DFT results

When tetragonal Ca$_4$Cu$_4$Sb$_3$As in No. 107 is calculated with HSE, the unit-cell volume (24 atoms) is 537.7 Å³ and the volume per atom is 22.40 Å³. When cristobalite-like boron phosphate is calculated with PBE+D3(BJ), the unit-cell volume is 127.5 Å³ and the number of formula units Z is 2.